Simulation summary

Within r2SCAN+U, Li4CoMn3O8 (space group C2/m) is found to have an electron mass (along b) of 1.3 m_e, an electron mass (at 14° from c) of 1.6 m_e and an electron mass (at 14° from the normal to the bc plane) of 1.7 m_e.
Within r²SCAN, RbKNa2O2 (space group P-3m1) is found to have an electron mass (in the ab plane) of 0.41 m_e and an electron mass (along c) of 0.33 m_e.
Within r²SCAN, CsNdO2 (cesium neodymium oxide) (space group P63/mmc) is found to have an electron mass (in the ab plane) of 0.47 m_e and an electron mass (along c) of 0.67 m_e.
Within r2SCAN+rVV10, VCs3O2S2 (space group Imm2) is found to have an electron mass (along b) of 2.2 m_e, an electron mass (along a) of 5.0 m_e and an electron mass (along c) of 16 m_e.
Within r2SCAN+rVV10, ZnSnSbAs (space group Cc) is found to have an electron mass (at 9° from c) of 0.019 m_e, an electron mass (along b) of 0.029 m_e and an electron mass (at 9° from the normal to the bc plane) of 0.039 m_e.
Within r²SCAN, Na3Sc2RhO6 (sodium scandium rhodium oxide) (space group C2/m) is found to have an electron mass (at 8° from [101]) of 2.6 m_e, an electron mass (along b) of 5.7 m_e and an electron mass (at 5° from [10−1]) of 5.9 m_e.
Within r²SCAN, ordered Ba0.5Sr0.5ZrO3 (space group Cmmm) is found to have an electron mass (along c) of 0.38 m_e, an electron mass (along a) of 0.45 m_e and an electron mass (along b) of 1.7 m_e.
Cs2BO3 (space group P63/mmc) was studied in r²SCAN, where its electron mass (in the ab plane) equals 9.2 m_e and its electron mass (along c) equals 16 m_e.
Within r2SCAN+U, MgNb2V2O8 (magnesium niobium vanadium oxide) (space group C2) is found to have an electron mass (at 7° from c) of 4.6 m_e and an electron mass (at 7° from the normal to the bc plane) of 10 m_e.
Within r²SCAN, K3Li2Ba3Al4O2(BO3)6F (space group P-62c) is found to have an electron mass (in the ab plane) of 0.57 m_e and an electron mass (along c) of 0.46 m_e.
Within r²SCAN, zircon-type SmAsO4 is found to have an electron mass (in the ab plane) of 0.48 m_e and an electron mass (along c) of 0.48 m_e.
Within r2SCAN+rVV10, Cs2H2Cl3F (space group Fmm2) is found to have an electron mass (along b) of 0.46 m_e, an electron mass (along a) of 0.49 m_e and an electron mass (along c) of 0.52 m_e.
MgHgUI6 (space group P312) was studied in r2SCAN+rVV10, where its electron mass (in the ab plane) equals 8.0 m_e and its electron mass (along c) equals 8.7 m_e.
Cs2Gd2TeS3 (space group P3m1) was studied in r2SCAN+rVV10, where its electron mass (in the ab plane) equals 0.56 m_e and its electron mass (along c) equals 0.66 m_e.
FeSc2NpO8 (space group Cmmm) was studied in r2SCAN+U, where its electron mass (along b) equals 34 m_e.
KGdSiTe4 (space group P21) was studied in r2SCAN+rVV10, where its electron mass (along b) equals 0.62 m_e, its electron mass (along a) equals 1.1 m_e and its electron mass (normal to the ab plane) equals 28 m_e.